Calculated properties

Q: What does DFT (r2SCAN) give for CsK$_2$F$_3$ (P-3m1)?
A: The unit-cell volume (Z = 1) is 128.2 Å³.

Q: What does DFT-PBE give for LiCuB2C2 (P-3m1)?
A: The unit cell volume (Z = 1) is 47.56 Å³.

Task: estimate the PBE+D3(BJ) result for HfSn$_2$S$_4$Se$_2$ (Cm).
Answer: cell volume V 417.7 Å³, number of formula units Z 2 and volume per atom 23.21 Å³

Task: estimate the DFT-PBE result for α-tungsten carbide.
Answer: unit cell volume 21.05 Å³ and number of formula units Z 1

Task: estimate the MACE-MPA-0 (machine-learned potential) result for TlCu$_3$O$_2$ (P2).
Answer: volume of the unit cell (12 atoms) 200.8 Å³

Task: estimate the rVV10 result for SnCl$_3$ (C2/m).
Answer: unit cell volume 534.2 Å³ and number of formula units Z 4

Q: What does r2SCAN+rVV10 give for La2AuTe (R-3m, no. 166)?
A: The volume of the conventional unit cell (hexagonal axes) is 384.8 Å³ and the number of atoms in the cell is 12.

Task: estimate the WC result for Zn2TeS (P-4m2).
Answer: cell volume V 95.66 Å³, number of formula units Z 1 and volume per atom 23.92 Å³

Q: What does DFT (LDA) give for FeGeSiO$_6$ (P2)?
A: The unit cell volume (Z = 1) is 143.1 Å³.

Q: What does DFT (r2SCAN) give for ReIr$_4$Be$_4$Si (R3m)?
A: The unit cell volume (hexagonal axes, 30 atoms) is 340.2 Å³.

Task: estimate the DFT (r2SCAN) result for Gd7Pt6Bi7 (R3).
Answer: volume of the conventional unit cell (hexagonal axes) 1584 Å³ and number of formula units Z 3

Q: What does r2SCAN+rVV10 give for Zn$_{12}$As$_2$S$_{15}$ (Cm)?
A: The cell volume is 1184 Å³ and the number of formula units Z is 2.

Task: estimate the r2SCAN+rVV10 result for Bi$_2$CdS$_4$ (I-42d).
Answer: unit cell volume 725.5 Å³ and number of atoms in the cell 28

Task: estimate the r2SCAN+rVV10 result for KSnBr2F (Imm2).
Answer: cell volume V (Z = 2) 277.7 Å³

Q: What does DFT (r2SCAN) give for K$_3$InP$_2$ (Ibam)?
A: The cell volume is 757.7 Å³ and the number of formula units Z is 4.

Q: What does DFT-PBE give for Mn$_3$IrPd$_2$ (P2/m)?
A: The volume of the unit cell (6 atoms) is 85.38 Å³.